Computed values

HfSnS₃Te (P3m1), with the lattice vectors of TiSnS₃Te
functional: r²SCAN+D3(BJ)
softest optical mode frequency at q = 0 (negative if unstable): 21.99 1/cm

FeCo₅Ga₄ (P4/mmm)
functional: mTASK
mean density of states in a window of roughly ±0.2 eV centred on EF: 0.338 states/eV per atom
near-EF spin polarization: 35.09 %
maximum site-projected spin moment: 3.091 μ_B

Ba₁₆Re₆O₃₇ (C2/m)
functional: r²SCAN shifted to the HSE06 gap
real part of the refractive index at 589 nm with the electric field 33° off the a axis: 2.25
index of refraction for b-polarized light (589 nm): 2.26
n(589 nm) at 37° from c: 2.29

Hf₅Si₃(101̄0)/Mg(0001) interface
functional: r²SCAN+rVV10
work of separation: 2.40 J/m^2
minimum interfacial distance: 2.66 Å
work function difference (Hf₅Si₃ minus Mg): -0.128 eV

Pd₈Al₂Ge (C2/m)
functional: r²SCAN
density of states at the Fermi level: 0.40 per eV per atom

Cu₃Si (Pmm2)
functional: r²SCAN
unscreened Drude plasma frequency ħω_p: 7.50 eV
minimum unscreened plasma energy over polarizations: 7.01 eV
first (lowest) plasmon energy: 16.22 eV
plasmonic quality factor −ε1/ε2 at 633 nm: 0.94
solar absorptance at zero transmittance: 30 %
fraction of daylight transmitted by a 10-nm-thick film: 29 %

La3GaSe6 (Cmc21)
functional: r²SCAN+rVV10
11 component of the elastic stiffness tensor in Voigt notation: 93.7 GPa
12 component of the elastic stiffness tensor in Voigt notation: 35.3 GPa
13 component of the elastic stiffness tensor in Voigt notation: 38.8 GPa
22 component of the elastic stiffness tensor in Voigt notation: 81.2 GPa
23 component of the elastic stiffness tensor in Voigt notation: 31.1 GPa
33 component of the elastic stiffness tensor in Voigt notation: 94.4 GPa

CaMgPO4F (C2/c)
functional: TM
heat of formation: -3.08 eV/atom

ZrNbCu₂Sn₄ (Cm), under 8 GPa pressure
functional: HSE
calculated band gap: 0.00 eV

Fe₂CoSn (F4̄3m), (331) facet
functional: r²SCAN
surface formation energy: 1.54 J/m^2

PaBN (Cmcm)
functional: r²SCAN
remark: with spin-orbit coupling
energy relative to competing phases: 41 meV atom⁻¹

NiSi (Pmmn), at T = 300 K
functional: r²SCAN
remark: metallic, and in good metals electrons carry most of the heat; the lattice part leaves out scattering by electrons, so may be too high
electronic thermal conductivity from the Wiedemann–Franz law at 300 K: 76 W/(m·K)
lattice contribution to the thermal conductivity parallel to a: 13 W/(m·K)
lattice thermal conductivity along [010]: 14 W/(m·K)
c-axis lattice thermal conductivity: 18 W/(m·K)